First-principles data

Calculations on KLi2TaSi4O12 in No. 5 with r2SCAN yield a total spin moment per formula unit of 0.00 μB. Calculations on Ag3BiSe4 in No. 13 with r2SCAN+rVV10 yield a total spin moment per formula unit of 0.00 μB. With r2SCAN, we obtain for Hf3C2Te in No. 194 a total spin moment per formula unit of 0.00 μB. With r2SCAN+U+rVV10, we obtain for NiNbF8 in No. 2 (remark: the magnetic order is undecided) a total spin moment per formula unit of 1.0 μB. Calculations on Al2S3 in Cc with r2SCAN yield a total spin moment per formula unit of 0.00 μB. Calculations on SrCaCuSF3 in P4/nmm with r2SCAN yield a total spin moment per formula unit of 0.00 μB. Calculations on FeGeF7 in No. 10 with r2SCAN+U+rVV10 yield a total spin moment per formula unit of 0.00 μB. With r2SCAN, we obtain for CeRh2Au in No. 225 a total spin moment per formula unit of 0.00 μB. Calculations on Ba2CdZn in No. 225 with r2SCAN+rVV10 yield a total spin moment per formula unit of 0.00 μB. With r2SCAN, we obtain for rhombohedral YOF in R-3m a total spin moment per formula unit of 0.00 μB. With PBE, we obtain for Heusler Co2FeGe in No. 225 a total spin moment per formula unit of 5.61 μB. With r2SCANh, we obtain for Ba2TeF2 in No. 139 a total spin moment per formula unit of 0.00 μB. With r2SCAN, we obtain for RaYMn2O5 in P4/mmm a total spin moment per formula unit of 0.00 μB. With r2SCAN, we obtain for Sr2Rh4SnSb3 in No. 115 a total spin moment per formula unit of 0.57 μB. Calculations on Li2CuGaP2 in No. 122 with r2SCAN+rVV10 yield a total spin moment per formula unit of 0.00 μB. With r2SCAN, we obtain for Hf2S in No. 194 a total spin moment per formula unit of 0.00 μB. With r2SCAN, we obtain for Sc6ZrN7 in No. 12 a total spin moment per formula unit of 0.00 μB. Calculations on ZrVF6 in No. 148 with r2SCAN+U yield a total spin moment per formula unit of 0.00 μB. Calculations on Ti2ReIn in No. 225 with r2SCAN yield a total spin moment per formula unit of 0.00 μB. Calculations on Rb2CN2 in No. 12 with rev-vdW-DF2 yield a total spin moment per formula unit of 0.00 μB. With HSE06, we obtain for alpha-PbO2-type MnF2 a total spin moment per formula unit of 0.00 μB. Calculations on IrNi5CuAu in No. 71 with SOGGA (remark: doubtful; another spin order may be lower) yield a total spin moment per formula unit of 1.43 μB. With r2SCAN+U, we obtain for Ca2Fe2O7 in No. 227 a total spin moment per formula unit of 6.00 μB. With PBE, we obtain for Pb2TiTaO6 in No. 123 (remark: doubtful; another spin order may be lower) a total spin moment per formula unit of 0.57 μB.